DFT results

- SrCa₈As₆ in R3̄, arsenic self-interstitial (Asᵢ), in the growth regime where the defect forms most readily: r2SCAN+rVV10 with HSE06 band edges formation energy at the VBM for charge state -3 6.06 eV
- C₁₆H₂₄MnN₆O₁₀S₄ in P1̄: hybrid DFT (HSE06) calculated minimum direct band gap 3.48 eV
- La₂Rh₂Au₃ in C2/m: DFT (r2SCAN) stiffness coefficient c46 -0.9 GPa
- HgZnSeS in R3m: r2SCAN+rVV10 avg. Bader vol. (Hg) 24.9 Å³, avg. Bader vol. (Zn) 14.5 Å³, avg. Bader vol. (Se) 31.0 Å³, avg. Bader vol. (S) 25.3 Å³
- pyrochlore Y₂Rh₂O₇: DFT (r2SCAN) Y 4d contribution to N(E_F) in states per eV per Y atom 0.038, Rh 4d contribution to N(E_F) in states per eV per Rh atom 0.86, O 2p contribution to N(E_F) in states per eV per O atom 0.14
- CaLa₃Ir₂ in Ibam: DFT (r2SCAN) bulk modulus 62 GPa
- Sc₈Fe₂Rh in C2/m: DFT (r2SCAN) avg. Bader vol. (Sc) 14.8 Å³, avg. Bader vol. (Fe) 34.1 Å³, avg. Bader vol. (Rh) 39.0 Å³
- BaAlNbO5 in C2/c, N on O's site, site 4e at 0 0.06 0.25, in the growth that favours it most: r2SCAN with HSE06 band edges formation energy at the VBM for charge state +3 -3.35 eV, formation energy at the VBM for charge state +2 -1.80 eV, formation energy at the VBM for charge state 0 2.82 eV, formation energy at the VBM for charge state -1 4.46 eV
- Zr2Ti2SnSb in I4mm, on the lattice of Zr2Ti2BiSb: HSE12s average DOS within approximately ±0.2 eV of the Fermi level 0.648 states/eV per atom
- Au3PS4 in I-42m: DFT-PBEsol average DOS within approximately ±0.2 eV of the Fermi level 0.071 states/eV per atom
- Pa2GeAs3 in P-4m2: DFT (r2SCAN) mean atomic volume 21.8 Å³/atom
- (001)-oriented FeCo₄Ni₈ surface in C2/m, film 10.1 angstroms in thickness: PBEsol+DMFT max. long-lived d moment (PM state) 2.160 Bohr magnetons, largest instantaneous d-shell moment m_inst 2.541 Bohr magnetons